Calculated properties

formula; symmetry; case; method; remark; result
Al₂Ir₂La; I4/mmm; -; SevenNet-l3i5 (machine-learned potential); -; volume per atom 19 Å^3/atom
SnTiZn; Amm2; -; DFT (r2SCAN); -; E_f -0.2 eV atom⁻¹
SrCa3Cu; P21/m; -; DFT (r2SCAN); -; "atomisation energy per atom 2.39 eV atom⁻¹; volumetric mass density 2.32 g/cm³"
Na₂Pd₃Se₄; Fmmm; -; PBE0; -; calculated E_gap 1.6 eV
O₆Sc₂Se; P321; -; DFT (r2SCAN); -; "average atomic basin volume of scandium from Bader analysis 8.6 Å3; average atomic basin volume of selenium from Bader analysis 6.0 Å3; average atomic basin volume of oxygen from Bader analysis 12.7 Å3"
Ca2MgNiGa6; P-3m1; -; DFT (r2SCAN); -; "G 31.5 GPa; elastic modulus (E) 81.1 GPa; Poisson coefficient 0.29; volumetric mass density 4.91 g/cm³; hydrostatic bulk modulus 62.7 GPa; universal anisotropy index A^U 1.2"
Rb3Au3Sb2; R-3m; holes; r2SCAN + SOC; The undoped crystal's own electrons and holes change the coefficient by 10 μV/K or more up to 10¹⁸ per cm³ at 900 K, and the second set's often at heavier doping and lower temperature too. Those values hang on the gap, and on giving electrons and holes the same relaxation time. r2SCAN usually makes a gap too narrow. HSE06 gives these bands a gap of 1.46 eV; "thermoelectric power (TEP) at 600 K with doping of 1e+18 per cubic centimetre 684 uV/K; thermoelectric power (TEP) at 600 K with doping of 1e+19 per cubic centimetre 486 uV/K; thermoelectric power (TEP) at 600 K with doping of 1e+20 per cubic centimetre 289 uV/K; thermoelectric power (TEP) at 600 K with doping of 1e+21 per cubic centimetre 105 uV/K"
CaLi; Pm-3m; -; DFT (r2SCAN); -; "elastic stiffness constant C44 11.27 GPa; Poisson's ratio (Hill) 0.270; longitudinal sound velocity vl (polycrystalline) 4.844 km s⁻¹; vt (polycrystal) 2.719 km s⁻¹; Debye characteristic temperature from elastic data 283.4 K"